Computed values

formula	space group	method	average of the 10 shortest interatomic distances from the Sn site [Å]
Ta₂SnTe₃S₃	Cm	r2SCAN+D3(BJ)	3.126